DFT results

Q: What does DFT-r2SCAN give for BGe2V6 [#189]?
A: The magnetic moment per formula unit is 0.00 μB.

Task: estimate the DFT (LDA) result for the Mo-Fe compound Mo5Fe [#12] (remark: another spin order may be lower).
Answer: magnetic moment per formula unit 2.43 μB

Q: What does DFT-r2SCAN give for the La-Pd-Ga compound La2PdGa [#51]?
A: The total spin moment is 0.29 μB/formula unit.

Task: estimate the DFT-PBEsol result for CoNi6Ga [P4/mmm].
Answer: magnetic moment per formula unit 4.36 μB